r2SCAN with spin–orbit coupling run on Ti7Sr2O16 in R-3, negative charge carriers (e⁻) (remark: The electrons are so heavy that they may hop rather than move in bands, which the calculation assumes) finished: Seebeck coefficient at 900 K (doping 1e+18 per cm³) = -880 μV/K, Seebeck coefficient at 900 K (doping 1e+19 per cm³) = -682 μV/K, Seebeck coefficient at 900 K (doping 1e+20 per cm³) = -483 μV/K, Seebeck coefficient at 900 K (doping 1e+21 per cm³) = -283 μV/K
HSE06 with spin–orbit coupling run on NiTa2Se7 in C2/m, negative charge carriers (e⁻) finished: Seebeck coefficient at 900 K (doping 1e+18 per cm³) = -2 μV/K, Seebeck coefficient at 900 K (doping 1e+19 per cm³) = -3 μV/K, Seebeck coefficient at 900 K (doping 1e+20 per cm³) = -11 μV/K, Seebeck coefficient at 900 K (doping 1e+21 per cm³) = -41 μV/K
r2SCAN with spin–orbit coupling run on β-HfNI, holes in the valence band (remark: The undoped crystal's own electrons and holes change the coefficient by 10 μV/K or more up to 10¹⁸ per cm³ at 900 K, and the second set's often at heavier doping and lower temperature too. Those values hang on the gap, and on giving electrons and holes the same relaxation time. r2SCAN usually makes a gap too narrow. HSE06 gives these bands a gap of 1.32 eV) finished: Seebeck coefficient at 900 K (doping 1e+18 per cm³) = 330 μV/K, Seebeck coefficient at 900 K (doping 1e+19 per cm³) = 389 μV/K, Seebeck coefficient at 900 K (doping 1e+20 per cm³) = 208 μV/K, Seebeck coefficient at 900 K (doping 1e+21 per cm³) = 66 μV/K
r2SCAN with spin–orbit coupling run on IrNbGe in Pnma, holes in the valence band (remark: The undoped crystal's own electrons and holes change the coefficient by 10 μV/K or more up to 10²¹ per cm³ at 300 K, up to 10²¹ at 600 K and up to 10²¹ at 900 K, and the second set's often at heavier doping and lower temperature too. Those values, of which some even have their sign reversed, hang on the overlap, and on giving electrons and holes the same relaxation time) finished: Seebeck coefficient at 900 K (doping 1e+18 per cm³) = -3 μV/K, Seebeck coefficient at 900 K (doping 1e+19 per cm³) = -2 μV/K, Seebeck coefficient at 900 K (doping 1e+20 per cm³) = -2 μV/K, Seebeck coefficient at 900 K (doping 1e+21 per cm³) = 7 μV/K
r2SCAN with spin–orbit coupling run on Ni7Ca3B2 in R-3m, holes in the valence band (remark: The undoped crystal's own electrons and holes change the coefficient by 10 μV/K or more up to 10²¹ per cm³ at 300 K, up to 10²¹ at 600 K and up to 10²¹ at 900 K, and the second set's often at heavier doping and lower temperature too. Those values, of which some even have their sign reversed, hang on the overlap, and on giving electrons and holes the same relaxation time. r2SCAN can close a real gap. HSE06 gives these bands no gap) finished: Seebeck coefficient at 900 K (doping 1e+18 per cm³) = -20 μV/K, Seebeck coefficient at 900 K (doping 1e+19 per cm³) = -20 μV/K, Seebeck coefficient at 900 K (doping 1e+20 per cm³) = -19 μV/K, Seebeck coefficient at 900 K (doping 1e+21 per cm³) = -7 μV/K
HSE06 with spin–orbit coupling run on GaAgOS in P2_1/c, holes in the valence band finished: Seebeck coefficient at 900 K (doping 1e+18 per cm³) = 804 μV/K, Seebeck coefficient at 900 K (doping 1e+19 per cm³) = 605 μV/K, Seebeck coefficient at 900 K (doping 1e+20 per cm³) = 407 μV/K, Seebeck coefficient at 900 K (doping 1e+21 per cm³) = 208 μV/K
HSE06 with spin–orbit coupling run on Mg4SrBa3F16 in Cm, holes in the valence band (remark: The holes are so heavy that they may hop rather than move in bands, which the calculation assumes) finished: Seebeck coefficient at 900 K (doping 1e+18 per cm³) = 846 μV/K, Seebeck coefficient at 900 K (doping 1e+19 per cm³) = 648 μV/K, Seebeck coefficient at 900 K (doping 1e+20 per cm³) = 450 μV/K, Seebeck coefficient at 900 K (doping 1e+21 per cm³) = 255 μV/K
r2SCAN with spin–orbit coupling run on Bi2TeO6 in Cmce, negative charge carriers (e⁻) finished: Seebeck coefficient at 900 K (doping 1e+18 per cm³) = -547 μV/K, Seebeck coefficient at 900 K (doping 1e+19 per cm³) = -351 μV/K, Seebeck coefficient at 900 K (doping 1e+20 per cm³) = -172 μV/K, Seebeck coefficient at 900 K (doping 1e+21 per cm³) = -74 μV/K
HSE06 with spin–orbit coupling run on C7H2Ag2O6 in C2/c, holes finished: Seebeck coefficient at 900 K (doping 1e+18 per cm³) = 736 μV/K, Seebeck coefficient at 900 K (doping 1e+19 per cm³) = 538 μV/K, Seebeck coefficient at 900 K (doping 1e+20 per cm³) = 340 μV/K, Seebeck coefficient at 900 K (doping 1e+21 per cm³) = 153 μV/K
r2SCAN with spin–orbit coupling run on VAg3Se2S2 in Cmm2, holes in the valence band (remark: The undoped crystal's own electrons and holes change the coefficient by 10 μV/K or more up to 10¹⁸ per cm³ at 600 K and up to 10¹⁹ at 900 K, and the second set's often at heavier doping and lower temperature too. Those values hang on the gap, and on giving electrons and holes the same relaxation time. r2SCAN usually makes a gap too narrow. HSE06 gives these bands a gap of 1.57 eV) finished: Seebeck coefficient at 900 K (doping 1e+18 per cm³) = 429 μV/K, Seebeck coefficient at 900 K (doping 1e+19 per cm³) = 462 μV/K, Seebeck coefficient at 900 K (doping 1e+20 per cm³) = 329 μV/K, Seebeck coefficient at 900 K (doping 1e+21 per cm³) = 147 μV/K
r2SCAN with spin–orbit coupling run on BaNH11B2 in Pnma, holes in the valence band (remark: The holes are so heavy that they may hop rather than move in bands, which the calculation assumes) finished: Seebeck coefficient at 900 K (doping 1e+18 per cm³) = 810 μV/K, Seebeck coefficient at 900 K (doping 1e+19 per cm³) = 612 μV/K, Seebeck coefficient at 900 K (doping 1e+20 per cm³) = 413 μV/K, Seebeck coefficient at 900 K (doping 1e+21 per cm³) = 210 μV/K
r2SCAN with spin–orbit coupling run on WSeS in P-3m1, electrons (remark: The undoped crystal's own electrons and holes change the coefficient by 10 μV/K or more up to 10¹⁹ per cm³ at 900 K, and the second set's often at heavier doping and lower temperature too. Those values hang on the gap, and on giving electrons and holes the same relaxation time. r2SCAN usually makes a gap too narrow. HSE06 gives these bands a gap of 0.96 eV) finished: Seebeck coefficient at 900 K (doping 1e+18 per cm³) = -269 μV/K, Seebeck coefficient at 900 K (doping 1e+19 per cm³) = -406 μV/K, Seebeck coefficient at 900 K (doping 1e+20 per cm³) = -230 μV/K, Seebeck coefficient at 900 K (doping 1e+21 per cm³) = -95 μV/K
r2SCAN with spin–orbit coupling run on CuAu-ordered CuAlSe2 in P-4m2, holes finished: Seebeck coefficient at 900 K (doping 1e+18 per cm³) = 716 μV/K, Seebeck coefficient at 900 K (doping 1e+19 per cm³) = 519 μV/K, Seebeck coefficient at 900 K (doping 1e+20 per cm³) = 325 μV/K, Seebeck coefficient at 900 K (doping 1e+21 per cm³) = 158 μV/K
r2SCAN with spin–orbit coupling run on half-Heusler PbAuDy, negative charge carriers (e⁻) (remark: The undoped crystal's own electrons and holes change the coefficient by 10 μV/K or more up to 10²⁰ per cm³ at 300 K, up to 10²⁰ at 600 K and up to 10²⁰ at 900 K, and the second set's often at heavier doping and lower temperature too. Those values hang on the overlap, and on giving electrons and holes the same relaxation time. r2SCAN can close a real gap. In the DFT code and without spin-orbit coupling, HSE06 gives these bands no gap) finished: Seebeck coefficient at 900 K (doping 1e+18 per cm³) = -59 μV/K, Seebeck coefficient at 900 K (doping 1e+19 per cm³) = -63 μV/K, Seebeck coefficient at 900 K (doping 1e+20 per cm³) = -90 μV/K, Seebeck coefficient at 900 K (doping 1e+21 per cm³) = -106 μV/K
r2SCAN with spin–orbit coupling run on SrCa3Sn2 in Pmc21, electrons (remark: The undoped crystal's own electrons and holes change the coefficient by 10 μV/K or more up to 10¹⁸ per cm³ at 600 K and up to 10¹⁹ at 900 K, and the second set's often at heavier doping and lower temperature too. Those values hang on the gap, and on giving electrons and holes the same relaxation time. r2SCAN usually makes a gap too narrow. HSE06 gives these bands a gap of 0.57 eV) finished: Seebeck coefficient at 900 K (doping 1e+18 per cm³) = -182 μV/K, Seebeck coefficient at 900 K (doping 1e+19 per cm³) = -337 μV/K, Seebeck coefficient at 900 K (doping 1e+20 per cm³) = -253 μV/K, Seebeck coefficient at 900 K (doping 1e+21 per cm³) = -115 μV/K
HSE06 with spin–orbit coupling run on ordered Mg0.75Hg0.25S in Pmn2_1, holes in the valence band finished: Seebeck coefficient at 900 K (doping 1e+18 per cm³) = 787 μV/K, Seebeck coefficient at 900 K (doping 1e+19 per cm³) = 589 μV/K, Seebeck coefficient at 900 K (doping 1e+20 per cm³) = 391 μV/K, Seebeck coefficient at 900 K (doping 1e+21 per cm³) = 202 μV/K
r2SCAN with spin–orbit coupling run on AlLaSrS4 in P2_1/m, holes in the valence band finished: Seebeck coefficient at 900 K (doping 1e+18 per cm³) = 676 μV/K, Seebeck coefficient at 900 K (doping 1e+19 per cm³) = 478 μV/K, Seebeck coefficient at 900 K (doping 1e+20 per cm³) = 281 μV/K, Seebeck coefficient at 900 K (doping 1e+21 per cm³) = 97 μV/K
HSE06 with spin–orbit coupling run on MgCa2O3 in P-3m1, holes in the valence band finished: Seebeck coefficient at 900 K (doping 1e+18 per cm³) = 789 μV/K, Seebeck coefficient at 900 K (doping 1e+19 per cm³) = 591 μV/K, Seebeck coefficient at 900 K (doping 1e+20 per cm³) = 395 μV/K, Seebeck coefficient at 900 K (doping 1e+21 per cm³) = 214 μV/K
r2SCAN with spin–orbit coupling run on LiRbSO4 in P2_1/c, negative charge carriers (e⁻) finished: Seebeck coefficient at 900 K (doping 1e+18 per cm³) = -566 μV/K, Seebeck coefficient at 900 K (doping 1e+19 per cm³) = -369 μV/K, Seebeck coefficient at 900 K (doping 1e+20 per cm³) = -183 μV/K
HSE06 with spin–orbit coupling run on Bi4Ba7O in C2/m, negative charge carriers (e⁻) finished: Seebeck coefficient at 900 K (doping 1e+18 per cm³) = -633 μV/K, Seebeck coefficient at 900 K (doping 1e+19 per cm³) = -478 μV/K, Seebeck coefficient at 900 K (doping 1e+20 per cm³) = -285 μV/K, Seebeck coefficient at 900 K (doping 1e+21 per cm³) = -103 μV/K
r2SCAN with spin–orbit coupling run on WMg2CaN4 in Pmn2_1, negative charge carriers (e⁻) finished: Seebeck coefficient at 900 K (doping 1e+18 per cm³) = -785 μV/K, Seebeck coefficient at 900 K (doping 1e+19 per cm³) = -587 μV/K, Seebeck coefficient at 900 K (doping 1e+20 per cm³) = -390 μV/K, Seebeck coefficient at 900 K (doping 1e+21 per cm³) = -204 μV/K
r2SCAN with spin–orbit coupling run on NaHF2 in R-3m, negative charge carriers (e⁻) finished: Seebeck coefficient at 900 K (doping 1e+18 per cm³) = -576 μV/K, Seebeck coefficient at 900 K (doping 1e+19 per cm³) = -379 μV/K, Seebeck coefficient at 900 K (doping 1e+20 per cm³) = -190 μV/K
r2SCAN with spin–orbit coupling run on SnBa2SbP in P2_1/m, negative charge carriers (e⁻) (remark: The undoped crystal's own electrons and holes change the coefficient by 10 μV/K or more up to 10¹⁸ per cm³ at 300 K, up to 10¹⁹ at 600 K and up to 10²⁰ at 900 K, and the second set's often at heavier doping and lower temperature too. Those values hang on the gap, and on giving electrons and holes the same relaxation time. r2SCAN usually makes a gap too narrow. HSE06 gives these bands a gap of 0.23 eV) finished: Seebeck coefficient at 900 K (doping 1e+18 per cm³) = -88 μV/K, Seebeck coefficient at 900 K (doping 1e+19 per cm³) = -102 μV/K, Seebeck coefficient at 900 K (doping 1e+20 per cm³) = -131 μV/K
HSE06 with spin–orbit coupling run on half-Heusler RuVSb in F-43m, holes in the valence band finished: Seebeck coefficient at 900 K (doping 1e+19 per cm³) = 570 μV/K, Seebeck coefficient at 900 K (doping 1e+20 per cm³) = 384 μV/K, Seebeck coefficient at 900 K (doping 1e+21 per cm³) = 200 μV/K